First-principles data

Compound & Symmetry & Theory & Result \\
\hline
NiRu & P4/mmm & DFT-LDA & volume of the conventional unit cell (Z = 1) 23.25 Å³ \\
MgTe$_5$Zn$_4$ & I$\bar{4}$m2 & r2SCAN+rVV10 & volume of the conventional unit cell 582.4 Å³; number of formula units Z 2 \\
Cs$_4$La$_4$SSe$_3$Te$_4$ & R3m & SG4 & volume of the conventional unit cell (hexagonal axes) 1807 Å³; number of atoms in the cell 48 \\
Ca$_2$Na$_3$O$_6$Ta & Fddd & r2SCAN+rVV10 & volume of the conventional unit cell (96 atoms) 1204 Å³ \\
As$_4$NiPd$_2$PtY$_4$ & Pm & DFT (r2SCAN) & volume of the conventional unit cell 235.6 Å³; number of formula units Z 1; volume per atom 19.64 Å³ \\
Ca2W3O8 & Cm & r2SCAN+U & volume of the conventional unit cell 328.1 Å³; number of atoms in the cell 26 \\
CoLa$_8$Rh$_3$ & R$\bar{3}$m & DFT (r2SCAN) & volume of the conventional unit cell (hexagonal axes) 1137 Å³; number of atoms in the cell 36 \\
C$_5$Si$_6$Sn & P31m & SevenNet-l3i5 (machine-learned potential) & volume of the conventional unit cell 155.4 Å³; number of formula units Z 1 \\